Simulation summary

Within vdW-DF-cx, Ti3Co7 (C2/m) (at 2.5 GPa) is found to have an average DOS within approximately ±0.2 eV of the Fermi level of 1.116 states/eV per atom. Within PBEsol, AuCu3 (I4/mmm) is found to have an average DOS within approximately ±0.2 eV of the Fermi level of 0.287 states/eV per atom and an average band velocity magnitude at EF of 10.24 10⁵ m/s. Ge7Si2C (R3m) (at 6 GPa) was studied in GFN1-xTB (tight binding), where its average DOS within approximately ±0.2 eV of the Fermi level equals 0.098 states/eV per atom. Fe4PdNi5(110) surface (Pmmm) (4.1 Å thick film) was studied in LDA, where its average DOS within approximately ±0.2 eV of the Fermi level equals 1.186 states/eV per atom, its spin polarisation in the vicinity of the Fermi level equals -66.89 % and its maximum local spin moment equals 2.896 Bohr magnetons. Within HSE06, NbP2 (Immm) is found to have an average DOS within approximately ±0.2 eV of the Fermi level of 0.079 states/eV per atom. Within r²SCAN+D4, Al3N2As (I-4m2) (-1.5% biaxial strain in the (001) plane) is found to have an average DOS within approximately ±0.2 eV of the Fermi level of 0.077 states/eV per atom. Within HISS, Zr3Pd4In2 (P-3m1) (at 3 GPa) is found to have an average DOS within approximately ±0.2 eV of the Fermi level of 0.342 states/eV per atom. Within LDA, W2TiS2Se4 (P3m1) (-3.6% uniaxial strain along [11-20]) is found to have an average DOS within approximately ±0.2 eV of the Fermi level of 0.221 states/eV per atom.